Calculated properties

* C2Ni2Sr (space group Fddd, #70): DFT-PBE unit cell volume (Z = 8) 496.4 Å³, volume per atom 12.41 Å³